Simulation summary

r2SCAN predicts that ordered Ba₀.₅Sr₀.₅ in Cmmm, No. 65 has a shortest Ba–Ba distance of 4.27 Å and a shortest Sr–Sr distance of 4.27 Å. r2SCAN predicts that Ge₄NbPt₃Y₂ in P-4m2, No. 115 has a minimum Pt–Ge interatomic distance of 2.45 Å, a minimum Nb–Ge interatomic distance of 2.60 Å and a minimum Y–Pt interatomic distance of 3.20 Å. r2SCAN gives Mn₂Zr in P6₃/mmc, No. 194 a shortest Mn–Mn distance of 2.56 Å and a minimum Zr–Mn interatomic distance of 3.03 Å. r2SCAN gives BeLiSb in P6₃mc, No. 186 a minimum Be–Sb interatomic distance of 2.53 Å and a minimum Li–Be interatomic distance of 2.60 Å.